GeIr2O6 [P-421m] / r²SCAN / unit cell volume 184.1 Å³ / number of formula units Z 2 / volume per atom 10.23 Å³
Ba₃Sc₄O₉ (barium scandium oxide) [R-3] / r²SCAN / unit cell volume (hexagonal axes, Z = 3) 690.7 Å³
Ir-Ni-Cu compound IrNiCu₂ [C2/m] / r²SCAN / unit cell volume 96.10 Å³ / number of formula units Z 2
Ru3MoN2 [P3m1] / MS1 / unit cell volume 67.38 Å³ / number of formula units Z 1
HfNbN (hafnium niobium nitride) [P4/nmm] / r²SCAN / unit cell volume 84.30 Å³ / number of atoms in the cell 6 / volume per atom 14.05 Å³
Mn₂Rh₂BiSb (manganese rhodium bismuth antimonide) [P-4m2] / r2SCAN+rVV10 / unit cell volume 116.4 Å³ / number of atoms in the cell 6 / volume per atom 19.41 Å³
Sm11Y5O24 [P1] / r²SCAN / unit cell volume 635.6 Å³ / number of atoms in the cell 40
TiSiO₄ (titanium orthosilicate) [Cmmm] / DFT-LDA / unit cell volume 106.0 Å³ / number of formula units Z 2
CuK₅O₂S [P4/mmm] / r2SCAN+rVV10 / unit cell volume 233.1 Å³ / number of atoms in the cell 9
La3SbN2 [Cmcm] / r²SCAN / unit cell volume 611.0 Å³ / number of formula units Z 4
Zr₃NbTe₈ (zirconium niobium telluride) [R-3m] / r2SCAN+rVV10 / unit cell volume (hexagonal axes, Z = 3) 1104 Å³
NaRa₂OsO₆ (sodium radium osmium oxide) [P-3m1] / r²SCAN / unit cell volume (30 atoms) 451.2 Å³